Calculated properties

Crystal & Symmetry & Case & Functional & Remark & Result \\
\hline
barium calcium tungstate (Ba2CaWO6) & No. 87 & - & PET-OMAD-S (machine-learned potential) & - & lowest optical phonon at the zone centre (negative if imaginary) 38.78 cm⁻¹; mean linear thermal expansion coefficient at 300 K 11.18 10⁻⁶/K; thermal expansion coefficient across the c axis at 300 K 18.35 10⁻⁶/K; thermal expansion coefficient along the c axis at 300 K -3.173 10⁻⁶/K; mean Grüneisen parameter at 300 K 1.682; heat capacity at constant pressure at 300 K 209.5 J/(mol K) \\
VH & Cccm & - & GGA-PBEsol & - & lowest optical phonon at the zone centre (negative if imaginary) 174.0 cm⁻¹; mean linear thermal expansion coefficient at 300 K 5.536 10⁻⁶/K; mean Grüneisen parameter at 300 K 1.211; heat capacity at constant pressure at 300 K 25.08 J/(mol K); entropy at 298.15 K 27.18 J/(mol K) \\
amorphous Si63N37 at 2.482 g/cm³ & - & - & r²SCAN+rVV10 & a learned potential made the glass & vibrational entropy at 300 K 1.68 k_B per atom; zero-point energy 88.9 meV/atom \\
IrCoAl₂ & No. 123 & - & PBEsol+DMFT & - & electronic heat capacity coefficient γ 6.580 mJ/(mol K²) \\
WNi2Rh & I-4m2 & - & r²SCAN & - & energy above hull 19 meV/atom; cohesive energy 5.81 eV/atom; states at Fermi level 0.63 per eV per atom; unenhanced Sommerfeld coefficient 5.92 mJ/(mol K²); density 13.42 g/cm³; formation energy with spin-orbit coupling -0.126 eV/atom \\
Co₂NiInC & No. 123 & - & r²SCAN & - & energy above hull 147 meV/atom; cohesive energy 4.77 eV/atom; states at Fermi level 0.55 per eV per atom; unenhanced Sommerfeld coefficient 6.50 mJ/(mol K²); density 8.95 g/cm³ \\
Na2TcPb & P-6m2 & - & PET-OMat, harmonic, at constant volume, on a structure that the potential relaxed and DFT didn't & - & harmonic heat capacity at 298 K by a learned potential 96.8 J/(mol K) \\
VMnRh₄Ga₂ & No. 123 & - & r²SCAN & - & energy above hull 0.0 meV/atom; cohesive energy 5.08 eV/atom; states at Fermi level 0.36 per eV per atom; unenhanced Sommerfeld coefficient 6.80 mJ/(mol K²); density 9.97 g/cm³ \\
Ca₂IrAu₃Ga₄ & No. 115 & - & r²SCAN & - & energy above hull 40 meV/atom; cohesive energy 3.91 eV/atom; states at Fermi level 0.32 per eV per atom; unenhanced Sommerfeld coefficient 7.6 mJ/(mol K²); density 9.81 g/cm³; formation energy with spin-orbit coupling -0.633 eV/atom \\
LiAc2RhO6 & C2/m & - & r²SCAN & - & energy above hull 0.0 meV/atom; cohesive energy 5.66 eV/atom; states at Fermi level 0.34 per eV per atom; unenhanced Sommerfeld coefficient 8.1 mJ/(mol K²); density 8.78 g/cm³; formation energy with spin-orbit coupling -2.546 eV/atom \\
Sc₅Au₂Si₂ & No. 64 & - & r²SCAN & - & energy above hull 24 meV/atom; cohesive energy 4.85 eV/atom; states at Fermi level 0.69 per eV per atom; unenhanced Sommerfeld coefficient 14.76 mJ/(mol K²); density 6.28 g/cm³; formation energy with spin-orbit coupling -0.834 eV/atom \\
Au2NiIn & I-4m2 & - & PBEsol+DMFT & - & electronic heat capacity coefficient γ 7.532 mJ/(mol K²) \\
gallium vanadate (GaVO4) & No. 63 & element: Ga & r²SCAN, harmonic & - & ratio of the lowest phonon gap's upper edge to its lower (1 if there is no gap) by r2SCAN 1.19; zero-point energy by r2SCAN 77.7 meV per atom; vibrational entropy at 298 K by r2SCAN 100.2 J/(mol K); mean frequency of Ga's vibrations by r2SCAN 217 cm⁻¹; mean force constant of Ga by r2SCAN 239 N/m; root-mean-square displacement of Ga along one axis at 0 K by r2SCAN 0.0374 Å \\
Ti₃Rh₂Pt & No. 65 & - & r²SCAN & - & energy above hull 28 meV/atom; cohesive energy 5.95 eV/atom; states at Fermi level 0.86 per eV per atom; unenhanced Sommerfeld coefficient 12.18 mJ/(mol K²); density 10.07 g/cm³; formation energy with spin-orbit coupling -0.848 eV/atom \\
Ga₂AlP₂Sb & No. 8 & - & PET-OMAD-S (machine-learned potential) & - & lowest optical phonon at the zone centre (negative if imaginary) 73.26 cm⁻¹; mean linear thermal expansion coefficient at 300 K 4.932 10⁻⁶/K; mean Grüneisen parameter at 300 K 0.621; heat capacity at constant pressure at 300 K 133.86 J/(mol K); entropy at 298.15 K 176.16 J/(mol K) \\
MgAu₆Al₅ & No. 65 & - & r²SCAN & - & energy above hull 125 meV/atom; cohesive energy 3.68 eV/atom; states at Fermi level 0.25 per eV per atom; unenhanced Sommerfeld coefficient 7.2 mJ/(mol K²); density 11.4 g/cm³; formation energy with spin-orbit coupling -0.348 eV/atom \\
EuPdH3 & Pm-3m & - & r²SCAN & - & energy above hull 0.0 meV/atom; cohesive energy 3.25 eV/atom; states at Fermi level 0.26 per eV per atom; unenhanced Sommerfeld coefficient 3.00 mJ/(mol K²); density 7.98 g/cm³ \\
chalcopyrite BeSnP₂ & - & - & r²SCAN & - & volume at 300 K 20.06 Å³/atom; density at 300 K 3.93 g/cm³; static bulk modulus 79 GPa; bulk modulus at 0 K 77 GPa; bulk modulus at 300 K 77 GPa; heat capacity at constant pressure at 300 K 82.0 J/(mol K) \\
La₂NiPt₃Al₄ & No. 115 & - & r²SCAN & - & energy above hull 45 meV/atom; cohesive energy 5.44 eV/atom; states at Fermi level 0.74 per eV per atom; unenhanced Sommerfeld coefficient 17.4 mJ/(mol K²); density 8.94 g/cm³; formation energy with spin-orbit coupling -1.041 eV/atom \\
Rb₃Ag₂CaCl₉ & No. 164 & - & r²SCAN+rVV10 & - & energy above hull 49 meV/atom; cohesive energy 3.27 eV/atom; states at Fermi level 0.30 per eV per atom; unenhanced Sommerfeld coefficient 10.6 mJ/(mol K²); density 3.37 g/cm³ \\
Cu₅ZnGa₂ & No. 139 & - & r²SCAN & - & energy above hull 61 meV/atom; cohesive energy 3.39 eV/atom; states at Fermi level 0.24 per eV per atom; unenhanced Sommerfeld coefficient 4.48 mJ/(mol K²); density 8.66 g/cm³ \\
ZrCu₃Zn₉ & No. 12 & - & r²SCAN & - & energy above hull 0.0 meV/atom; cohesive energy 2.55 eV/atom; states at Fermi level 0.29 per eV per atom; unenhanced Sommerfeld coefficient 9.0 mJ/(mol K²); density 8.00 g/cm³ \\
RbK2ZnF6 & P21/c & - & r²SCAN & - & energy above hull 28 meV/atom; cohesive energy 3.52 eV/atom; states at Fermi level 0.72 per eV per atom; unenhanced Sommerfeld coefficient 16.9 mJ/(mol K²); density 3.32 g/cm³ \\
(010) FeCoSi surface & No. 62 & 3.7 Å thick film & PBEsol+DMFT & - & electronic heat capacity coefficient γ 73.86 mJ/(mol K²) \\